Simulation summary

PBEsol+DMFT gives Rh2CuAl [#225] an electronic specific heat coefficient Cel/T of 8.760 mJ/(mol K²).
PBEsol+DMFT predicts that A15 V3Ge [#223] (-1.5% uniaxial strain parallel to [110]) has an electronic specific heat coefficient Cel/T of 21.828 mJ/(mol K²). Experimentally, unstrained V3Ge (Pm-3n) has a Sommerfeld coefficient of 30 mJ/(mol K²).
PBEsol+DMFT gives Rh2PdZn3 [#123] ((100) plane strained biaxially by +0.5%) an electronic specific heat coefficient Cel/T of 5.820 mJ/(mol K²).
PBEsol+DMFT predicts that delta′-dititanium nitride (Ti2N) [#141] ((110) plane strained biaxially by +0.75%) has an electronic specific heat coefficient Cel/T of 3.633 mJ/(mol K²).
PBEsol+DMFT predicts that YNiSb [P63/mmc] has an electronic specific heat coefficient Cel/T of 3.321 mJ/(mol K²).
PBEsol+DMFT predicts that Co3NiAl2 [#8] ((100) plane strained biaxially by -1.6%) has an electronic specific heat coefficient Cel/T of 42.024 mJ/(mol K²).
PBEsol+DMFT gives Ti4PdZn [#123] an electronic specific heat coefficient Cel/T of 12.912 mJ/(mol K²).
PBEsol+DMFT predicts that MgCoSn2 [Cmcm] (on the lattice of MgIrSn2) has an electronic specific heat coefficient Cel/T of 6.396 mJ/(mol K²).
PBEsol+DMFT gives a Mg2TiAu3(101) slab [#123] (slab thickness = 9.1 Å) an electronic specific heat coefficient Cel/T of 12.168 mJ/(mol K²).
PBEsol+DMFT predicts that Ni5Cu4 [#139] has an electronic specific heat coefficient Cel/T of 45.828 mJ/(mol K²).
PBEsol+DMFT gives CaTi2O4 [#63] an electronic specific heat coefficient Cel/T of 10.661 mJ/(mol K²).
PBEsol+DMFT gives VW3 [I4/mmm] an electronic specific heat coefficient Cel/T of 4.236 mJ/(mol K²).
PBEsol+DMFT gives Ir3RhCo4Al8 [P4/mmm] an electronic specific heat coefficient Cel/T of 21.95 mJ/(mol K²).
PBEsol+DMFT gives Co3Ni3Al5Ge [#35] (keeping the Co3Ru3Al5Ge lattice) an electronic specific heat coefficient Cel/T of 34.96 mJ/(mol K²).
PBEsol+DMFT predicts that NiAg2In4 [R-3m] has an electronic specific heat coefficient Cel/T of 7.826 mJ/(mol K²).
PBEsol+DMFT predicts that a CrMn2Si(110) slab [#123] (slab thickness = 5.9 Å) has an electronic specific heat coefficient Cel/T of 29.608 mJ/(mol K²).